DFT results

r²SCAN+D3(BJ) predicts that ordered CrS1.5Se0.5 (P3m1) (at p = 2 GPa) has a lowest optical phonon at the zone centre (negative if imaginary) of 33.26 cm⁻¹.

rigid-ion Morse (force field) gives Al4ZrTi2O12 (R-3) an elastic Debye temperature of 823.5 K.

r²SCAN+SOC predicts that conduction electrons in trizinc diantimonide (C2/m) (remark: The undoped crystal's own electrons and holes change the coefficient by 10 μV/K or more up to 10¹⁹ per cm³ at 300 K, up to 10¹⁹ at 600 K and up to 10²⁰ at 900 K, and the second set's often at heavier doping and lower temperature too. Those values hang on the overlap, and on giving electrons and holes the same relaxation time. r2SCAN can close a real gap. HSE06 gives these bands no gap) has a highest power factor over relaxation time (300 K) of 17 ×10¹⁰ W/(m K² s), a highest power factor over relaxation time (600 K) of 43 ×10¹⁰ W/(m K² s) and a highest power factor over relaxation time (900 K) of 66 ×10¹⁰ W/(m K² s).

DFT (r2SCAN) predicts that Ru2MnSb (Fm-3m) has a nearest neighbours (Ru–Mn) of 2.69 Å and a nearest neighbours (Ru–Sb) of 2.69 Å.

DFT (r2SCAN) predicts that Na6TeO6 (R-3) has a magnetic moment of 0.00 μB per atom.

DFT (r2SCAN) predicts that Sc4TiO4Se4 (C2/m) has a hole mass (along b) of 0.13 m_e, a hole mass (at 16° from a) of 1.9 m_e and a hole mass (at 16° from the normal to the ab plane) of 5.8 m_e.

PET-OMat-S (machine-learned potential) predicts that Sr2AuSb (P4/mmm) has a lowest optical phonon at the zone centre (negative if imaginary) of 12.58 cm⁻¹.

DD-RSH-CAM gives O vacancy in Li4InAsO6 (C2) (site 4c at 0.22 0.15 0.28) (remark: further charges may be stable) a transition level above valence band (+2/0) of 4.18 eV, a transition level below conduction band (+2/0) of 2.55 eV, a transition level above valence band (0/-2) of 5.69 eV and a transition level below conduction band (0/-2) of 1.04 eV.